{"formula": "Rb5NpO6", "sg": "C2/m", "case": "237Np Mössbauer spectrum", "xc": "DFT (r2SCAN)", "Np isomer shift relative to NpAl2 [mm/s]": -80, "Np quadrupole coupling constant [mm/s]": -11.68, "electric field gradient Vzz at Np [×10²¹ V/m²]": -5.97, "Np-site field-gradient asymmetry parameter": 0.29}
{"formula": "NpPt6B2", "sg": "P6/mmm", "case": "237Np Mössbauer spectrum", "xc": "DFT (r2SCAN)", "Np isomer shift relative to NpAl2 [mm/s]": 8}
{"formula": "K3NpPu3Te8", "sg": "R-3m", "case": "237Np Mössbauer spectrum", "xc": "r2SCAN+rVV10", "Np isomer shift relative to NpAl2 [mm/s]": 2}
{"formula": "RbNpO4", "sg": "P21/c", "case": "237Np Mössbauer spectrum", "xc": "DFT (r2SCAN)", "Np isomer shift relative to NpAl2 [mm/s]": -76, "Np quadrupole coupling constant [mm/s]": 160.75, "electric field gradient Vzz at Np [×10²¹ V/m²]": 82.2, "Np-site field-gradient asymmetry parameter": 0.49}
{"formula": "Li3Mn2NpSe6", "sg": "C2/m", "case": "237Np Mössbauer spectrum", "xc": "DFT (r2SCAN)", "Np isomer shift relative to NpAl2 [mm/s]": -1}
{"formula": "RbTlNpF6", "sg": "P-31c", "case": "237Np Mössbauer spectrum", "xc": "DFT (r2SCAN)", "Np isomer shift relative to NpAl2 [mm/s]": -6}
{"formula": "Cs3Sc3NpSe8", "sg": "R-3m", "case": "237Np Mössbauer spectrum", "xc": "r2SCAN+rVV10", "Np isomer shift relative to NpAl2 [mm/s]": -2}